First-principles data

Q: What does r2SCAN give for Li3IrH6 (Pnma)?
A: The mh* (∥ b) is 3.3 m₀, the mh* (∥ a) is 8.6 m₀ and the hole effective mass along the c axis is 15 m₀.

Q: What does r²SCAN+rVV10 give for C6H18Si2Te (C2/c)?
A: The mh* (∥ b) is 3.1 m₀, the hole effective mass along a direction 16° from [10−1] is 3.2 m₀ and the hole effective mass along a direction 4° from [101] is 8.2 m₀.

Q: What does r²SCAN+U give for BaCoSbO5 (C2/c)?
A: The mh* (∥ a) is 1.5 m₀, the mh* (∥ b) is 6.2 m₀ and the effective mass of holes along c* is 18 m₀.

Q: What does r2SCAN give for Cs3Nb5O14 (P31m)?
A: The mh* (ab plane) is 5.3 m₀.

Task: estimate the r2SCAN result for BaMo2O4(PO4)2 (P21/c).
Answer: mh* (∥ a) 5.2 m₀ and mh* (∥ b) 10 m₀

Task: estimate the r²SCAN+rVV10 result for Li3Tl2I5 (C2/m).
Answer: mh* (∥ b) 0.61 m₀, hole effective mass along a direction 15° from [101] 0.68 m₀ and hole effective mass along a direction 6° from [10−1] 0.98 m₀

Q: What does r²SCAN+rVV10 give for CsRbGeOSeS (C2/m)?
A: The mh* (∥ b) is 3.4 m₀, the mh at 7° to [001] is 4.9 m₀ and the valence-band hole effective mass at an angle of 7° to the reciprocal axis a* is 10 m₀.

Task: estimate the r²SCAN+U result for MnSiO3 (C2/c).
Answer: mh* (∥ b) 15 m₀, hole mass 17° off the a-axis 19 m₀ and mh* (17° from c*) 35 m₀

Task: estimate the r²SCAN+rVV10 result for ordered InTe0.5S2.5 (P1).
Answer: mh* (46° from c*) 1.7 m₀, mh* (45° from c*) 3.4 m₀ and hole effective mass at 35° from the normal to the ac plane 7.0 m₀

Q: What does r2SCAN give for Mg3AlSb3 (Pnma)?
A: The mh* (∥ b) is 0.13 m₀, the hole effective mass along the c axis is 1.0 m₀ and the mh* (∥ a) is 1.6 m₀.

Q: What does r2SCAN give for NaRuO2F2 (P21/c)?
A: The hole effective mass along the c axis is 0.82 m₀ and the mh* (∥ b) is 6.6 m₀.

Q: What does r²SCAN+U give for Mn5CrO8 (C2/m)?
A: The mh* (∥ b) is 2.9 m₀, the hole effective mass along a direction 11° from [10−1] is 8.8 m₀ and the hole effective mass along a direction 26° from [101] is 20 m₀.

Task: estimate the r2SCAN result for Ag3Rh2NpS6 (C2/m).
Answer: valence-band hole effective mass at an angle of 5° to the reciprocal axis a* 0.95 m₀, mh* (∥ b) 0.97 m₀ and mh at 5° to [001] 2.3 m₀

Task: estimate the r2SCAN result for MgAl2O4 (Cm).
Answer: mh* (∥ a) 3.4 m₀ and mh* (∥ b) 4.5 m₀

Task: estimate the r²SCAN+rVV10 result for RaSrPo2 (R-3m).
Answer: mh* (ab plane) 0.68 m₀ and hole effective mass along the c axis 0.60 m₀

Task: estimate the r²SCAN+rVV10 result for Gd6CoCl10 (P-1).
Answer: mh* (8° from b) 5.3 m₀, hole mass 12° off the a-axis 9.7 m₀ and mh* (11° from c*) 25 m₀